DFT results

We ran PBEsol on ZrO2 (zirconium oxide) [Pca21] and found that its cell volume V is 134.6 Å³ and its number of atoms in the cell is 12.
We ran SevenNet-l3i5 (machine-learned potential) on the Ba-Ca compound Ba2Ca7 [P-31m] and found that its cell volume is 420.1 Å³ and its number of atoms in the cell is 9.
We ran r2SCAN on Y3ZnN [Cmcm] and found that its volume of the unit cell is 429.2 Å³ and its number of formula units Z is 4.
We ran r2SCAN+rVV10 on SnCl2 (tin chloride) [P-3m1] and found that its unit cell volume is 88.37 Å³, its number of atoms in the cell is 3 and its volume per atom is 29.46 Å³.